Simulation summary

compound & symmetry & system & measured & theory & result \\
\hline
orthorhombic F5Mn2OTl & I222, No. 23 & - & - & r2SCAN+U & ρ 5.43 g cm⁻³; formation energy ΔE_cp relative to the most competing phases 117 meV/atom \\
cubic Cu2GaLi & Fm-3m, No. 225 & - & - & DFT-r2SCAN & ΔE_f -0.2 eV/atom \\
Rb2CaBr4 & I4/mmm & - & - & r2SCAN+rVV10 & ΔE_f -2.1 eV/atom \\
Ru & - & under an applied pressure of 1.5 GPa & Ru (P63/mmc) at ambient pressure: bulk modulus = 320.8 GPa (298 K, isothermal) & DFT-PBEsol & bulk modulus B_0 357 GPa \\